Calculated properties

magnesium chromium sulfide (Mg₃CrS₄) (Pm3̄m, #221) was studied in PBE, where its ρ_calc equals 3.01 g/cm³, its energy relative to competing phases equals 49 meV/atom, its cohesive energy (E_coh) equals 3.79 eV per atom and its density of states at the Fermi level equals 0.10 per eV per atom.

cesium hexafluoroantimonate (R3̄, #148) was studied in r²SCAN, where its ρ_calc equals 4.24 g/cm³.

Within r2SCAN+rVV10, K₃SBr (Pm3̄m, #221) is found to have a ρ_calc of 1.84 g/cm³, an energy relative to competing phases of 186 meV/atom and a cohesive energy (E_coh) of 2.83 eV per atom.

rhombohedral iron(III) fluoride was studied in r²SCAN, where its ρ_calc equals 3.65 g/cm³, its energy relative to competing phases equals -258 meV/atom and its cohesive energy (E_coh) equals 4.45 eV per atom. In experiments on it, the density is 3.52 g/cm³ (D0_12) and the cohesive energy is 4.25 eV per atom (heats of formation).

Rb3HgClF4 (P4/mmm) was studied in r²SCAN, where its ρ_calc equals 4.37 g/cm³ and its cohesive energy (E_coh) equals 3.17 eV per atom.

Within PBE, thallium niobium chloride (TlNbCl₆) (C2/c, #15) is found to have a ρ_calc of 3.17 g/cm³, an energy relative to competing phases of -33 meV/atom and a cohesive energy (E_coh) of 3.49 eV per atom.

Cd3In2Te6 (R3) was studied in r²SCAN, where its ρ_calc equals 5.54 g/cm³, its energy relative to competing phases equals 18 meV/atom and its cohesive energy (E_coh) equals 2.48 eV per atom.

cesium hexafluorozirconate (P6₃mc, #186) was studied in r²SCAN, where its ρ_calc equals 4.23 g/cm³, its energy relative to competing phases equals 14 meV/atom and its cohesive energy (E_coh) equals 5.05 eV per atom.